Simulation summary

1. Zn3HgSe4 (Amm2, orthorhombic): r2SCANh (remark: doubtful: it includes the strain energy of another functional's geometry) formation energy referenced to the P42/mnm phases of HgSe and ZnSe 20.36 meV atom⁻¹